r2SCAN meta-GGA predicts that MgAg8Au2 (space group C2/m) has an imaginary part of the dielectric constant due to interband transitions at 3 eV of 3.2 and an imaginary part of the dielectric constant due to interband transitions at 5 eV of 3.9. r2SCAN meta-GGA predicts that PtAg₄Au₃ (space group C2/m, monoclinic) has an imaginary part of the dielectric constant due to interband transitions at 3 eV of 7.2 and an imaginary part of the dielectric constant due to interband transitions at 5 eV of 4.7. r2SCAN meta-GGA predicts that ZrTiV₄ (space group I4̄m2, tetragonal) has an imaginary part of the dielectric constant due to interband transitions at 0.5 eV of 122, an imaginary part of the dielectric constant due to interband transitions at 0.75 eV of 60, an imaginary part of the dielectric constant due to interband transitions at 1 eV of 40, an imaginary part of the dielectric constant due to interband transitions at 1.25 eV of 36, an imaginary part of the dielectric constant due to interband transitions at 1.5 eV of 35 and an imaginary part of the dielectric constant due to interband transitions at 2 eV of 34. r2SCAN meta-GGA gives Y2Cu4Ge3Si (space group P-4m2) an imaginary part of the dielectric constant due to interband transitions at 0.5 eV of 60, an imaginary part of the dielectric constant due to interband transitions at 0.75 eV of 35, an imaginary part of the dielectric constant due to interband transitions at 1 eV of 24, an imaginary part of the dielectric constant due to interband transitions at 1.25 eV of 18, an imaginary part of the dielectric constant due to interband transitions at 1.5 eV of 19 and an imaginary part of the dielectric constant due to interband transitions at 2 eV of 18. r2SCAN meta-GGA predicts that Rh₂NiGe (space group Fmmm, orthorhombic) has an imaginary part of the dielectric constant due to interband transitions at 3 eV of 16 and an imaginary part of the dielectric constant due to interband transitions at 5 eV of 8.0. r2SCAN meta-GGA gives Pd2RuSe2 (space group Ibam) an imaginary part of the dielectric constant due to interband transitions at 3 eV of 13 and an imaginary part of the dielectric constant due to interband transitions at 5 eV of 5.6. r2SCAN meta-GGA gives Sc2MgZn3 (space group P4/mmm) an imaginary part of the dielectric constant due to interband transitions at 3 eV of 12 and an imaginary part of the dielectric constant due to interband transitions at 5 eV of 6.5. r2SCAN meta-GGA predicts that Zr2Pd3Cu2 (space group C2/m) has an imaginary part of the dielectric constant due to interband transitions at 0.5 eV of 39, an imaginary part of the dielectric constant due to interband transitions at 0.75 eV of 37, an imaginary part of the dielectric constant due to interband transitions at 1 eV of 30, an imaginary part of the dielectric constant due to interband transitions at 1.25 eV of 26, an imaginary part of the dielectric constant due to interband transitions at 1.5 eV of 23 and an imaginary part of the dielectric constant due to interband transitions at 2 eV of 19. r2SCAN meta-GGA gives Mg₅Pd₂Au (space group Pbam, orthorhombic) an imaginary part of the dielectric constant due to interband transitions at 0.5 eV of 140, an imaginary part of the dielectric constant due to interband transitions at 0.75 eV of 64, an imaginary part of the dielectric constant due to interband transitions at 1 eV of 33, an imaginary part of the dielectric constant due to interband transitions at 1.25 eV of 20, an imaginary part of the dielectric constant due to interband transitions at 1.5 eV of 15 and an imaginary part of the dielectric constant due to interband transitions at 2 eV of 11. r2SCAN meta-GGA predicts that TaPd₆Sn (space group P4/mmm, tetragonal) has an imaginary part of the dielectric constant due to interband transitions at 0.5 eV of 17, an imaginary part of the dielectric constant due to interband transitions at 0.75 eV of 21, an imaginary part of the dielectric constant due to interband transitions at 1 eV of 41, an imaginary part of the dielectric constant due to interband transitions at 1.25 eV of 52, an imaginary part of the dielectric constant due to interband transitions at 1.5 eV of 38 and an imaginary part of the dielectric constant due to interband transitions at 2 eV of 30. r2SCAN meta-GGA gives Ba3Sn4Ge2 (space group C2/m) an imaginary part of the dielectric constant due to interband transitions at 3 eV of 18 and an imaginary part of the dielectric constant due to interband transitions at 5 eV of 6.9. r2SCAN+rVV10 gives Y4Sb2AsSe (space group P2/m) an imaginary part of the dielectric constant due to interband transitions at 3 eV of 10 and an imaginary part of the dielectric constant due to interband transitions at 5 eV of 9.0. r2SCAN meta-GGA predicts that Ti₂CrB₆ (space group P6/mmm, hexagonal) has an imaginary part of the dielectric constant due to interband transitions at 3 eV of 13 and an imaginary part of the dielectric constant due to interband transitions at 5 eV of 9.4. r2SCAN meta-GGA predicts that PdAu2Ga3 (space group Pmc21) has an imaginary part of the dielectric constant due to interband transitions at 3 eV of 13 and an imaginary part of the dielectric constant due to interband transitions at 5 eV of 5.5. r2SCAN+rVV10 predicts that La₃PtNTe (space group P2₁/m, monoclinic) has an imaginary part of the dielectric constant due to interband transitions at 3 eV of 6.7 and an imaginary part of the dielectric constant due to interband transitions at 5 eV of 8.5. r2SCAN meta-GGA gives Ni2PdGa3 (space group P4/mmm) an imaginary part of the dielectric constant due to interband transitions at 0.5 eV of 36, an imaginary part of the dielectric constant due to interband transitions at 0.75 eV of 9.6, an imaginary part of the dielectric constant due to interband transitions at 1 eV of 3.8, an imaginary part of the dielectric constant due to interband transitions at 1.25 eV of 3.5, an imaginary part of the dielectric constant due to interband transitions at 1.5 eV of 5.1 and an imaginary part of the dielectric constant due to interband transitions at 2 eV of 9.4.